Simulation summary

Calculations on tetragonal Au5InMg4 (P4/mmm) with r2SCAN yield an ε′(633 nm) of -30 and an absorptive part ε_2 of the complex permittivity for 633 nm light of 15.

With r2SCAN, we obtain for tetragonal AgMgScZr (P4mm) an ε′(633 nm) of -9.5 and an absorptive part ε_2 of the complex permittivity for 633 nm light of 20.

Calculations on tetragonal CuPt6Ta (P4/mmm) with r2SCAN yield an ε′(633 nm) of 11 and an absorptive part ε_2 of the complex permittivity for 633 nm light of 38.

Calculations on orthorhombic AgCl4KTl (Cmcm) with r2SCAN+rVV10 yield an ε′(633 nm) of 1.4 and an absorptive part ε_2 of the complex permittivity for 633 nm light of 1.8.

With r2SCAN, we obtain for tetragonal Ag2BaIn6 (P4/mmm) an ε′(633 nm) of -18 and an absorptive part ε_2 of the complex permittivity for 633 nm light of 23.

With r2SCAN+rVV10, we obtain for SiAsPo3 (R-3) an ε′(633 nm) of 8.1 and an absorptive part ε_2 of the complex permittivity for 633 nm light of 35.

With r2SCAN, we obtain for Ca4Ag3Ga (Pmm2) an ε′(633 nm) of -9.0 and an absorptive part ε_2 of the complex permittivity for 633 nm light of 9.4.

Calculations on monoclinic Au3GaSn (P21/m) with r2SCAN yield an ε′(633 nm) of -16 and an absorptive part ε_2 of the complex permittivity for 633 nm light of 21.

With r2SCAN, we obtain for Hf3CP2 (P-3m1) an ε′(633 nm) of 1.3 and an absorptive part ε_2 of the complex permittivity for 633 nm light of 8.1.

With r2SCAN, we obtain for orthorhombic CoLa2 (Pnma) an ε′(633 nm) of 6.6 and an absorptive part ε_2 of the complex permittivity for 633 nm light of 25.

With r2SCAN, we obtain for PaP2 (P4/nmm) an ε′(633 nm) of 13 and an absorptive part ε_2 of the complex permittivity for 633 nm light of 22.

Calculations on monoclinic AuCoZr3 (C2/m) with r2SCAN yield an ε′(633 nm) of -5.2 and an absorptive part ε_2 of the complex permittivity for 633 nm light of 26.

Calculations on tetragonal Ga2GeNi5 (I4/mmm) with r2SCAN yield an ε′(633 nm) of -9.7 and an absorptive part ε_2 of the complex permittivity for 633 nm light of 17.

With r2SCAN, we obtain for orthorhombic Ni2P3V (Pmc21) an ε′(633 nm) of 5.3 and an absorptive part ε_2 of the complex permittivity for 633 nm light of 18.

With r2SCAN, we obtain for CePrN2 (R-3m) an ε′(633 nm) of 1.9 and an absorptive part ε_2 of the complex permittivity for 633 nm light of 9.9.

With r2SCAN, we obtain for monoclinic Ag6Zn5 (C2/m) an ε′(633 nm) of -20 and an absorptive part ε_2 of the complex permittivity for 633 nm light of 18.

Calculations on hexagonal Al3Cu2IrZr3 (P-62m) with r2SCAN yield an ε′(633 nm) of -0.04 and an absorptive part ε_2 of the complex permittivity for 633 nm light of 22.

Calculations on tetragonal Co4FeTi5 (P4/mmm) with r2SCAN yield an ε′(633 nm) of 13 and an absorptive part ε_2 of the complex permittivity for 633 nm light of 21.

Calculations on La4SbP2O (Cmcm) with r2SCAN+rVV10 yield an ε′(633 nm) of 10 and an absorptive part ε_2 of the complex permittivity for 633 nm light of 6.1.

Calculations on tetragonal Ga4Ir5Mg (P4/mmm) with r2SCAN yield an ε′(633 nm) of 1.1 and an absorptive part ε_2 of the complex permittivity for 633 nm light of 17.

Calculations on HfCoNi2 (P4/mmm) with r2SCAN yield an ε′(633 nm) of 23 and an absorptive part ε_2 of the complex permittivity for 633 nm light of 38.

Calculations on trigonal GaSb4Te7 (P-3m1) with r2SCAN+rVV10 yield an ε′(633 nm) of 3.6 and an absorptive part ε_2 of the complex permittivity for 633 nm light of 45.

With r2SCAN, we obtain for hexagonal Mg3SrZn2 (P6/mmm) an ε′(633 nm) of -17 and an absorptive part ε_2 of the complex permittivity for 633 nm light of 11.

Calculations on tetragonal DyGe2Ni2 (I4/mmm) with r2SCAN yield an ε′(633 nm) of -0.26 and an absorptive part ε_2 of the complex permittivity for 633 nm light of 9.6.